{"compound": "Pb2Rb2S3", "space_group": "C2/m, monoclinic", "method": "DFT-PBE", "unit cell volume (Z = 4) [Å³]": 1050}